Computed values

Task: estimate the HSE06+SOC result for electron carriers in ordered CdTe0.8Se0.2 (space group No. 156).
Answer: Seebeck coefficient at 600 K (doping 1e+18 per cm³) -322 μV/K, Seebeck coefficient at 600 K (doping 1e+19 per cm³) -140 μV/K and Seebeck coefficient at 600 K (doping 1e+20 per cm³) -37 μV/K

Task: estimate the sX-LDA result for LiYPtSn (space group No. 216).
Answer: calculated smallest direct gap 1.183 eV

Task: estimate the DFT-r2SCAN result for PtGeS2Se (space group C2/m) (remark: doubtful: it includes the strain energy of another functional's geometry).
Answer: formation energy -0.43 eV per atom

Q: What does r2SCAN with HSE06 band edges give for an Al antisite on the Ta site in AlTaO4 (space group No. 12)?
A: The zero phonon line (electron capture at charge -1) is 3.08 eV, the relaxation energy (electron capture at charge -1) is 1.35 eV, the mean phonon energy (electron capture at charge -1) is 67 meV, the lower bound on the Huang Rhys factor (electron capture at charge -1) is 20.2, the classical barrier to nonradiative capture (electron capture at charge -1) is 0.56 eV and the emission peak if radiative (electron capture at charge -1) is 1.73 eV.

Q: What does r2SCAN+rVV10 give for indium nitride (11-20) on ruthenium diphosphide (101)?
A: The work of separation is 2.65 J/m², the shortest distance across is 1.74 Å and the interface dipole is -0.737 eV.

Q: What does r2SCAN+D3(BJ) give for TiSn2S3Se3 (space group No. 156)?
A: The lowest optical phonon at the zone centre (negative if imaginary) is 20.16 cm⁻¹.

Task: estimate the DFT-HSE06 result for the La-Ti pair (La(Hf)–Ti(Hf)) in ordered Hf0.5Zr0.5O2 (space group No. 7) (compositionally ordered alloy) (remark: the host may rearrange around La_Hf–Ti_Hf(+1)).
Answer: transition level above valence band (+1/0) 0.60 eV and transition level below conduction band (+1/0) 4.98 eV

Q: What does r2SCAN+rVV10 give for (C10H6)(C8H4N2) (space group P-1)?
A: The shear modulus is 5.5 GPa, the Young's modulus is 14.4 GPa, the Poisson ratio is 0.32, the density is 1.32 g/cm³, the hydrostatic bulk modulus is 10.2 GPa and the universal anisotropy index is 17.

Task: estimate the DFT-r2SCAN result for SrMg2H6 (space group P4/mmm).
Answer: electron effective mass 0.49 electron masses

Q: What does DFT-r2SCAN give for GdCrOS2 (space group No. 12)?
A: The energy above hull is 1 meV/atom, the cohesive energy is 5.48 eV/atom and the density is 5.94 g/cm³.

Task: estimate the DFT-r2SCAN result for NbPt3 (space group P21/m).
Answer: plasma frequency 2.77 eV, rms Fermi velocity 3.39 ×10⁵ m/s, resistivity times mean free path 24.1 ×10⁻¹⁶ Ω m², lowest plasma frequency 2.11 eV, highest plasma frequency 3.42 eV and resistivity times mean free path along best axis 16.5 ×10⁻¹⁶ Ω m²

Task: estimate the DFT-r2SCAN result for CaPd2PtB (space group No. 99).
Answer: mean interband ε2 from 800 to 2500 nm 23